{"compound": "TaCo6Ge5", "space_group": "Cmmm", "method": "PBEsol", "volume of the conventional unit cell (24 atoms) [Å³]": 291.5, "volume per atom [Å³]": 12.15}